crystal & space group & system & theory & remark & maximum first-shell bond length around oxygen [angstrom] \\
\hline
AsNaO4Zn & I-4 & +1% axial strain in the [100] direction & r2SCAN meta-GGA & doubtful: two programs disagree under PBEsol & 1.694 \\